First-principles data

crystal	symmetry	functional	result
B2Be2NaO6Rb	P-3m1	hybrid DFT (HSE06)	optical dielectric constant 2.36; frequency of the softest optical mode at the Brillouin-zone center -212 cm^-1; top of the phonon spectrum at Γ with the LO–TO correction applied 1499 cm^-1
O14Rb3V5	P31m	hybrid DFT (HSE06)	calculated E_g (direct) 3.57 eV